{"formula": "TiPS3", "sg": "R-3", "xc": "PBE+D3(BJ)", "cell volume V (hexagonal axes) [Å³]": 543.5, "number of atoms in the cell": 30, "volume per atom [Å³]": 18.12}
{"formula": "zinc silicon nitride", "sg": "P-6m2", "xc": "DFT (LDA)", "unit cell volume [Å³]": 44.79, "number of formula units Z": 1}
{"formula": "Sr2Pt6SbAs", "sg": "Pmmn", "xc": "DFT (r2SCAN)", "unit cell volume [Å³]": 425.4, "number of formula units Z": 2, "volume per atom [Å³]": 21.27}
{"formula": "chalcopyrite magnesium germanium diarsenide", "xc": "PET-OMAD-S (machine-learned potential)", "volume of the unit cell (16 atoms) [Å³]": 394.3}
{"formula": "Na2NiH4", "sg": "I4/mmm", "xc": "DFT (PBEsol)", "conventional cell volume (14 atoms) [Å³]": 134.7, "volume per atom [Å³]": 9.620}
{"formula": "SnGe", "sg": "Pmma", "xc": "DFT (PBE)", "volume of the unit cell [Å³]": 119.9, "number of formula units Z": 2}
{"formula": "LaMn2Ag3", "sg": "P6/mmm", "xc": "DFT (PBEsol)", "volume of the conventional unit cell [Å³]": 115.1, "number of formula units Z": 1}
{"formula": "AgHg3F7", "sg": "C2/m", "xc": "DFT (r2SCAN)", "unit cell volume (Z = 2) [Å³]": 344.1, "volume per atom [Å³]": 15.64}
{"formula": "SnPbSi2Ge4", "sg": "I-4", "xc": "PET-OMAD-S (machine-learned potential)", "unit cell volume [Å³]": 402.1, "number of atoms in the cell": 16}
{"formula": "caesium iodide", "sg": "F-43m", "xc": "DFT (PBE)", "conventional cell volume [Å³]": 668.6, "number of atoms in the cell": 8, "volume per atom [Å³]": 83.58}
{"formula": "MgScCu4", "sg": "F-43m", "xc": "hybrid DFT (HSE06)", "unit cell volume [Å³]": 356.0, "number of atoms in the cell": 24}
{"formula": "CsRbThSnS4", "sg": "P2/m", "xc": "hybrid DFT (HSE06)", "unit-cell volume [Å³]": 245.8, "number of formula units Z": 1, "volume per atom [Å³]": 30.73}
{"formula": "BaSrCa2Nb4O12", "sg": "I4mm", "xc": "DFT (PBE)", "volume of the conventional unit cell (40 atoms) [Å³]": 539.7, "volume per atom [Å³]": 13.49}
{"formula": "Sn2SeTe", "sg": "Pmmn", "xc": "DFT (PBEsol)", "unit-cell volume [Å³]": 229.4, "number of formula units Z": 2}
{"formula": "Y2Sc2AlN5", "sg": "R3m", "xc": "SevenNet-l3i5 (machine-learned potential)", "conventional cell volume (hexagonal axes, 30 atoms) [Å³]": 366.5}
{"formula": "Tl2YNpO6", "sg": "Fm-3m", "xc": "DFT (r2SCAN)", "unit cell volume (Z = 4) [Å³]": 634.8}
{"formula": "TiCrGe", "sg": "Pnma", "xc": "DFT (r2SCAN)", "unit cell volume (Z = 4) [Å³]": 182.2}
{"formula": "SnZn4S3Se2", "sg": "Imm2", "xc": "DFT (PBEsol)", "unit cell volume (20 atoms) [Å³]": 453.0}
{"formula": "aluminium", "xc": "MACE-MPA-0 (machine-learned potential)", "volume of the unit cell (4 atoms) [Å³]": 65.88}
{"formula": "Ba2HgMoO6", "sg": "Fm-3m", "xc": "MACE-MPA-0 (machine-learned potential)", "volume of the conventional unit cell [Å³]": 628.4, "number of formula units Z": 4}
{"formula": "Ag2CuSn", "sg": "Pm", "xc": "MACE-MPA-0 (machine-learned potential)", "cell volume (8 atoms) [Å³]": 142.5}
{"formula": "HfIrSi2", "sg": "Pmma", "xc": "PET-OMat-S (machine-learned potential)", "unit cell volume [Å³]": 128.0, "number of atoms in the cell": 8, "volume per atom [Å³]": 16.00}
{"formula": "GeTi", "sg": "Pm-3m", "xc": "DFT (PBEsol)", "conventional cell volume (Z = 1) [Å³]": 31.34, "volume per atom [Å³]": 15.67}
{"formula": "Rb2Pt2CuAg", "sg": "C2/m", "xc": "DFT (r2SCAN)", "conventional cell volume [Å³]": 335.3, "number of atoms in the cell": 12}